Computed values

crystal	symmetry	functional	result
La2AsTe	P4/mmm	r2SCAN meta-GGA	volume of the conventional unit cell 127.6 Å³; number of formula units Z 1
Sm2UN4	Pbam	r2SCAN meta-GGA	volume of the conventional unit cell (14 atoms) 209.2 Å³; volume per atom 14.94 Å³
CeCoIn5	P4/mmm	r2SCAN+D3	volume of the conventional unit cell 157.8 Å³; number of atoms in the cell 7; volume per atom 22.54 Å³
CdZn3S2Se2	Pmm2	DFT-LDA	volume of the conventional unit cell 170.1 Å³; number of formula units Z 1
Li2Pd2H5	P4/mmm	DFT (PBEsol)	volume of the conventional unit cell (Z = 1) 75.42 Å³; volume per atom 8.380 Å³
HfPdSb	P-62m	DFT (PBEsol)	volume of the conventional unit cell (9 atoms) 171.0 Å³
Al4TeSeS2	P3m1	PBE+D3	volume of the conventional unit cell 199.6 Å³; number of formula units Z 1; volume per atom 24.94 Å³
LaTiSiGe2	I-4m2	PET-OMat-S (machine-learned potential)	volume of the conventional unit cell (10 atoms) 200.5 Å³
Cd3Mg5S5Se3	Cm	PET-MAD-S 1.6 (machine-learned potential)	volume of the conventional unit cell (32 atoms) 798.0 Å³
Sr3W2O9	R-3c	DFT-LDA	volume of the conventional unit cell (hexagonal axes, Z = 6) 1062 Å³; volume per atom 12.65 Å³
HfTa2Ge	P42/n	r2SCAN+rVV10	volume of the conventional unit cell 574.7 Å³; number of atoms in the cell 32
V2Re7	P-3m1	BLYP	volume of the conventional unit cell (9 atoms) 137.6 Å³
CaIrGaSn	Cmc21	r2SCAN meta-GGA	volume of the conventional unit cell (16 atoms) 330.2 Å³
ThOS	P4/nmm	optB86b-vdW	volume of the conventional unit cell (6 atoms) 106.1 Å³
Rh2NiPtGe2	P-4m2	HSE06 hybrid DFT	volume of the conventional unit cell 89.98 Å³; number of formula units Z 1
HfPdCu	P4/nmm	DFT (PBEsol)	volume of the conventional unit cell (6 atoms) 94.16 Å³